According to HSE06 hybrid DFT, the (100) face of Mg(NO3)2·2H2O (space group No. 14) (O-terminated, with H beneath, from the bulk band edges) has a surface ionization energy of 8.44 eV. According to r2SCAN meta-GGA, the (11-20) face of KNdAg6Sc3NbO12 (space group No. 149) (remark: 4f levels left out) has a surface ionization energy of 5.35 eV.